Computed values

[r2SCAN with HSE06 band edges] NiAs-type baria, nitrogen dopant on an oxygen site: no. of unpaired electrons for defect charge +2 = 1, no. of unpaired electrons for defect charge +1 = 0.00, no. of unpaired electrons for defect charge 0 = 1, no. of unpaired electrons for defect charge -1 = 0.00
[DFT (r2SCAN)] LuY15O24 (space group C2), at 600 K: lattice thermal conductivity along the a axis = 5.2 W/m·K, κL along b = 5.4 W/m·K, lattice thermal conductivity along [001] = 5.4 W/m·K
[DFT (LDA)] diamond cubic Si (space group Fd-3m): energy per atom referenced to the P43212 structure = -126.4 meV atom⁻¹
[revPBE] BaV2O6·H2O (space group P212121, no. 19) (remark: it relaxed far from the starting structure): incompressibility = 16 GPa
[r2SCAN+rVV10] P1 Sr4 (space group Fdd2, no. 43): Sr–P nearest-neighbor distance = 2.98 angstrom
[hybrid DFT (HSE06)] Al1 W1 (space group P4/nmm, no. 129): calculated E_gap = 0.00 eV
[DFT (r2SCAN)] C1 Sb1 Sc3 (space group Pm-3m, no. 221): principal EFG component Vzz at the Sc site = -12.0 ×10²¹ V/m², (Vxx − Vyy)/Vzz at the Sc site = 0.00, abs(CQ) for Sc = 63.7 MHz, highest NQR transition frequency for Sc = 13.7 MHz, principal EFG component Vzz at the C site = 0.00 ×10²¹ V/m², principal EFG component Vzz at the Sb site = 0.00 ×10²¹ V/m²
[DFT (r2SCAN)] Cd1 F4 Pd1 (space group I4/mcm, no. 140): ⟨q_Bader⟩(Cd) = 1.56 e, ⟨q_Bader⟩(Pd) = 1.17 e, ⟨q_Bader⟩(F) = -0.68 e
[DFT (r2SCAN)] Cu3InO6 (space group Cmmm): density = 6.43 g cm⁻³, energy above the convex hull of competing phases = 40 meV atom⁻¹, cohesive energy = 4.00 eV atom⁻¹
[rVV10] Hf2 S3 Se3 Sn1 (space group P3m1, no. 156) (remark: doubtful: the gap is so narrow that the bands may be inverted): mh* (harmonic average over directions) = 0.274 mₑ
[DFT (r2SCAN)] Pt1 Rh3 Sb4 Sr2 (space group P-4m2, no. 115): interband ε2 at 0.5 eV = 52, interband ε2 at 0.75 eV = 41, interband ε2 at 1 eV = 31, interband ε2 at 1.25 eV = 24, interband ε2 at 1.5 eV = 14, interband ε2 at 2 eV = 8.8
[hybrid DFT (HSE06)] Cu2 Na1 P2 Rb3 (space group Pm, no. 6): calculated minimum direct band gap = 1.77 eV, calculated Eg^SOC = 1.63 eV
[DFT (r2SCAN)] Ca1 F11 Zr2 (space group Ibam, no. 72): Zr 4d PDOS per atom integrated over occupied states = 1.4, EF-referenced center of mass of the occupied Zr 4d partial DOS = -2.78 eV, F 2p PDOS per atom integrated over occupied states = 5.5, EF-referenced center of mass of the occupied F 2p partial DOS = -1.50 eV
[DFT (r2SCAN)] Ag1 N1 Pa1 Sb1 (space group P4/nmm, no. 129): principal EFG component Vzz at the Ag site = 0.91 ×10²¹ V/m², (Vxx − Vyy)/Vzz at the Ag site = 0.00, principal EFG component Vzz at the Sb site = 12.2 ×10²¹ V/m², (Vxx − Vyy)/Vzz at the Sb site = 0.00, abs(CQ) for Sb = 160 MHz, highest NQR transition frequency for Sb = 48.0 MHz
[r2SCAN+U+rVV10] CoOBr2 (space group Immm): volume per atom = 20.3 Å^3/atom
[DFT (r2SCAN)] Ti1 W3 (space group Fm-3m, no. 225), neutral titanium vacancy defect, Ti-rich growth conditions: formation energy before geometry optimization = 4.12 eV, net moment change = 0.0 μB
[hybrid DFT (HSE06)] Nb1 Sn2 Ta1 Te4 (space group P-6m2, no. 187): calculated E_gap = 0.00 eV
[vdW-DF3-opt2] WRh3 (space group Pm-3m), (111) surface, 11.0 Å film: D(E) averaged from about 0.2 eV below to about 0.2 eV above EF = 0.780 states/eV per atom
[r2SCAN+rVV10 shifted to the HSE06 gap] Cl8 Ga1 K1 Pu2 (space group P2/m, no. 10): direct absorption edge (α = 1 μm⁻¹) = 3.02 eV, calculated excess of the optical onset over the energy gap = 0.21 eV, direct absorption edge (α = 10 μm⁻¹) = 5.30 eV, linear absorption coefficient (direct transitions, 589 nm) = 0.00 per μm, maximum theoretical PV efficiency for a 0.5-micrometer-thick absorber (direct absorption only) = 2.9 %
[PET-MAD-S 1.6 (machine-learned potential)] V4AlInC2 (space group P-3m1), 2 + 2 superlattice: GH = 107.9 GPa, E_Hill = 260.1 GPa, Poisson's ratio (Voigt–Reuss–Hill average) = 0.205, vL (polycrystal) = 6.908 km s⁻¹, speed of sound (shear waves, polycrystal) = 4.207 km s⁻¹, Debye temperature (elastic) = 594.8 K
[MS1] Al5 Co1 Ni4 (space group P3m1, no. 156): D(E) averaged from about 0.2 eV below to about 0.2 eV above EF = 0.535 states/eV per atom, spin polarisation of the electronic states near the Fermi level = -21.88 %, maximum local spin moment = 1.523 μB
[DFT (r2SCAN)] Gd2 O5 Zr1 (space group Cmcm, no. 63), (110) facet, top layer 2 O, then O: atom-projected moment m of the Gd atoms closest to the surface = 6.81 μB
[DFT (r2SCAN)] O6 Sc3 Y1 (space group Ia-3, no. 206), neutral scandium vacancy defect, Sc-rich growth conditions: formation energy before geometry optimization = 15.52 eV, net moment change = 1 μB
[DFT (r2SCAN)] Fe1 Ni12 Sb3 (space group P4/mmm, no. 123): Sb 5p PDOS per atom integrated over occupied states = 3.6, EF-referenced center of mass of the occupied Sb 5p partial DOS = -5.52 eV
[r2SCAN+rVV10] BaAg2SnSe4 (space group I222): constant-volume specific heat (Cv, 298 K) = 0.245 J g⁻¹ K⁻¹
[DFT (r2SCAN)] ErO(OH) (space group P21/m): stiffness matrix element C11 = 213 GPa, stiffness matrix element C12 = 85.8 GPa, stiffness matrix element C13 = 95.2 GPa, stiffness matrix element C22 = 207 GPa, stiffness matrix element C23 = 64.2 GPa, stiffness matrix element C33 = 230 GPa
[DFT (r2SCAN)] Ba3Ir2O7 (space group I4/mmm): rigidity modulus = 61.4 GPa, E = 161 GPa, lateral contraction ratio ν = 0.31, density = 8.72 g cm⁻³, inverse volume compressibility = 139 GPa, universal anisotropy index (5G_V/GR + KV/KR − 6) = 0.26
[DFT (r2SCAN)] Ni2SiP (space group Pmmn): C_abs/V of a small sphere in water (400–700 nm) = 20 μm²/μm³, C_abs/V of a small sphere in water (700–1350 nm) = 7.1 μm²/μm³
[DFT (r2SCAN)] Mn4Cu2Ga2N (space group P4/mmm): Mn 3d contribution to N(EF) in states per eV per Mn atom = 0.50, Cu 3d contribution to N(EF) in states per eV per Cu atom = 0.081, Ga 4s contribution to N(EF) in states per eV per Ga atom = 0.050, Ga 4p contribution to N(EF) in states per eV per Ga atom = 0.29, N 2p contribution to N(EF) in states per eV per N atom = 0.064
[r2SCAN+U+rVV10] KLiCrCl6 (space group C2): μ0M = 0.10 T
[the study of adsorption in HSE06 (starting from r2SCAN's structures)] CuPt-ordered InGaP2 (space group R3m, no. 160), (11-20) facet: HSE06 adsorption energy of CO = -0.23 eV
[r2SCAN+rVV10] MgBe3Te4 (space group P-4m2): formation energy from the elements = -0.56 eV atom⁻¹